Simulation summary

[WC] Li3CuCl4 [R3m, rhombohedral]: unit-cell volume (hexagonal axes, 24 atoms) = 479.1 Å³
[HSE06 hybrid DFT] CsRbHgTe [P-43m]: unit-cell volume (Z = 4) = 703.4 Å³
[r2SCAN+SOC] MgSc2SnN4 [Pmm2, orthorhombic]: unit-cell volume = 106.3 Å³, number of formula units Z = 1
[r2SCAN meta-GGA] PdSi6 [Pmm2]: unit-cell volume (77 atoms) = 1485 Å³
[DFT (PBEsol)] Al4BSb5 [R3m]: unit-cell volume (hexagonal axes, 30 atoms) = 808.1 Å³
[r2SCAN+rVV10] TeOF2 [P41, tetragonal]: unit-cell volume = 250.4 Å³, number of atoms in the cell = 16, volume per atom = 15.65 Å³
[r2SCAN meta-GGA] Ba2WCuO6 [I4/mmm, tetragonal]: unit-cell volume = 270.3 Å³, number of formula units Z = 2
[r2SCAN meta-GGA] K3Sr5Ge4Ta4O24 [P-43m, cubic]: unit-cell volume = 473.2 Å³, number of atoms in the cell = 40
[r2SCAN meta-GGA] TiCrP [P-62m]: unit-cell volume (9 atoms) = 113.9 Å³
[r2SCAN+rVV10] RuRhIn2 [Fm-3m, cubic]: unit-cell volume = 259.2 Å³, number of formula units Z = 4
[DFT (PBEsol)] BaSrBiAsO6 [R3, rhombohedral]: unit-cell volume (hexagonal axes) = 419.3 Å³, number of formula units Z = 3
[HSE06+D3] HgSeSO7 [Pc, monoclinic]: unit-cell volume (40 atoms) = 570.4 Å³, volume per atom = 14.26 Å³
[PET-OMat-S (machine-learned potential)] Ti9Al3CN2 [P-3m1, trigonal]: unit-cell volume = 213.6 Å³, number of atoms in the cell = 15
[r2SCAN meta-GGA] Cu2ZnSnSe2S2 [Fmm2, orthorhombic]: unit-cell volume (Z = 4) = 684.5 Å³
[r2SCAN meta-GGA] AlV3O9 [C2/c, monoclinic]: unit-cell volume = 756.1 Å³, number of formula units Z = 4
[DFT (PBEsol)] BaCo6As2 [P4/mmm, tetragonal]: unit-cell volume (9 atoms) = 133.4 Å³, volume per atom = 14.83 Å³
[r2SCAN meta-GGA] cubic zinc selenide: unit-cell volume = 182.1 Å³, number of atoms in the cell = 8
[SOGGA] Sc5Rh [C2/m, monoclinic]: unit-cell volume = 254.2 Å³, number of atoms in the cell = 12
[vdW-DF-cx] P2O2S [P-3m1, trigonal]: unit-cell volume = 70.85 Å³, number of formula units Z = 1
[r2SCAN meta-GGA] Pr3AlC [Pm-3m, cubic]: unit-cell volume (5 atoms) = 129.7 Å³
[r2SCAN+rVV10] SnTcBr6 [C2/m]: unit-cell volume (16 atoms) = 485.6 Å³, volume per atom = 30.35 Å³
[r2SCAN meta-GGA] BaZn2As2 [P-3m1, trigonal]: unit-cell volume = 120.4 Å³, number of formula units Z = 1, volume per atom = 24.08 Å³
[mBEEF] Mg2GaBiO6 [R3, rhombohedral] (remark: doubtful: the cell isn't fully relaxed): unit-cell volume (hexagonal axes, 30 atoms) = 329.5 Å³
[DFT (PBEsol)] La2CoGa10 [I4/mmm, tetragonal]: unit-cell volume (26 atoms) = 479.3 Å³
[r2SCAN meta-GGA] HoZnIn [P63/mmc, hexagonal]: unit-cell volume (Z = 2) = 132.6 Å³, volume per atom = 22.10 Å³
[SevenNet-l3i5 (machine-learned potential)] Hf4TiN5 [R-3m, rhombohedral]: unit-cell volume (hexagonal axes) = 339.6 Å³, number of atoms in the cell = 30
[r2SCAN meta-GGA] Eu2Mg3H10 [C2/m, monoclinic]: unit-cell volume (60 atoms) = 661.2 Å³
[r2SCAN meta-GGA] ScTiN2 [R-3m, rhombohedral]: unit-cell volume (hexagonal axes) = 123.5 Å³, number of atoms in the cell = 12
[rev-vdW-DF2] ZrSnSe2Te2 [P-3m1, trigonal]: unit-cell volume (Z = 2) = 342.9 Å³
[r2SCAN+rVV10] ScTiIrNi [F-43m, cubic]: unit-cell volume = 240.1 Å³, number of atoms in the cell = 16, volume per atom = 15.01 Å³
[DFT-LDA] LaYPt2 [Amm2, orthorhombic]: unit-cell volume (Z = 2) = 178.4 Å³
[PET-OMat-S (machine-learned potential)] Mg3Cu2Zn [Cmmm]: unit-cell volume = 194.1 Å³, number of formula units Z = 2